MgRh2Si [Fm-3m]
functional: rSCAN
unit cell volume: 210.9 Å³
number of formula units Z: 4

ScMn6As4 [P-6m2]
functional: r²SCAN
unit-cell volume: 178.3 Å³
number of formula units Z: 1

Ti4MnRu3 [P4/mmm]
functional: r²SCAN
unit-cell volume (8 atoms): 115.1 Å³

SrIn2O4 [Pnma]
functional: HSE
conventional cell volume (Z = 4): 370.4 Å³

copper (Cu) [Im-3m]
functional: rev-vdW-DF2
unit-cell volume (2 atoms): 23.52 Å³

LaCo2GeSi [I4mm]
functional: GGA-PBE
unit cell volume: 166.8 Å³
number of atoms in the cell: 10

VCo7 [P-6m2]
functional: GGA-PBEsol
remark: doubtful
volume of the unit cell (Z = 1): 83.64 Å³
volume per atom: 10.45 Å³

Zr2VCu3 [P4/mmm]
functional: r²SCAN+rVV10
volume of the conventional unit cell (6 atoms): 92.52 Å³

IrPTe [Pca21]
functional: HSE
unit-cell volume (Z = 4): 219.9 Å³

BaCoInO4 [C2/c]
functional: r²SCAN+U
volume of the conventional unit cell (56 atoms): 796.3 Å³

Cs2SiS3 [C2/m]
functional: GGA-PBEsol
volume of the conventional unit cell: 776.8 Å³
number of atoms in the cell: 24

Ga2Al2As2PSb [P2]
functional: TPSSh
unit cell volume: 190.6 Å³
number of atoms in the cell: 8
volume per atom: 23.82 Å³

Ca8Zn6CdIn [Cmmm]
functional: GGA-PBEsol
volume of the unit cell: 784.7 Å³
number of formula units Z: 2
volume per atom: 24.52 Å³

Ti2Al3Si [Pm]
functional: r²SCAN
cell volume (6 atoms): 92.26 Å³

La2Pt3SnGe4 [P-4m2]
functional: r²SCAN
unit cell volume (Z = 1): 204.5 Å³

InAl4As3Sb2 [Cm]
functional: HSE
unit cell volume: 526.4 Å³
number of formula units Z: 2
volume per atom: 26.32 Å³

Ti2SnN [R3m]
functional: r²SCAN
unit cell volume (hexagonal axes): 171.4 Å³
number of formula units Z: 3

zinc-blende cadmium selenide
functional: rev-vdW-DF2
volume of the unit cell (8 atoms): 232.1 Å³

GdHfW3(N2)(N3)23 [P1]
functional: r²SCAN+rVV10
unit-cell volume (76 atoms): 1155 Å³

Hg4Zn4S7Se [P3m1]
functional: GGA-PBE
unit cell volume (16 atoms): 381.4 Å³
volume per atom: 23.84 Å³

Mn4Pt2CuAu [C222]
functional: HSE
cell volume (Z = 2): 245.1 Å³
volume per atom: 15.32 Å³

C28H24O4S4 [P-1]
functional: r²SCAN+rVV10
conventional cell volume (Z = 1): 617.4 Å³
volume per atom: 10.29 Å³

InGaAl3As5 [Cm]
functional: SevenNet-l3i5 (machine-learned potential)
unit cell volume: 496.9 Å³
number of atoms in the cell: 20

germanium carbide (GeC) [P3m1]
functional: GGA-PBEsol
volume of the conventional unit cell (10 atoms): 119.9 Å³

Na3MoO4Cl [P4/nmm]
functional: r²SCAN
cell volume (18 atoms): 292.9 Å³
volume per atom: 16.27 Å³

cobalt (Co) [Fm-3m]
functional: TPSS
unit cell volume: 42.36 Å³
number of atoms in the cell: 4

elpasolite Cs2LiLaI6
functional: HSE
cell volume V: 1844 Å³
number of formula units Z: 4

Cs2Na2SeIBr [I4mm]
functional: LDA
remark: doubtful: it relaxed to a cell whose proportions differ from the given one's by over 8%
volume of the unit cell: 544.0 Å³
number of formula units Z: 2

CV2 [P-3m1]
functional: GGA-PBEsol
cell volume V (Z = 1): 31.71 Å³
volume per atom: 10.57 Å³

Ho8Cr7TaO32 [I-42m]
functional: r²SCAN+U
cell volume: 1260 Å³
number of formula units Z: 2
volume per atom: 13.13 Å³

cubic perovskite lead metastannate [Pm-3m]
functional: r²SCAN
unit cell volume (Z = 1): 67.97 Å³
volume per atom: 13.59 Å³

LiTaTeO6 [Imma]
functional: GGA-PBEsol
cell volume (Z = 4): 536.7 Å³
volume per atom: 14.91 Å³